Calculated properties

Compound  Symmetry  Method  Volume of the unit cell (8 atoms) [Å³]
ordered CdSe₀.₇₅Te₀.₂₅  #25  PET-OMat-S (machine-learned potential)  251.4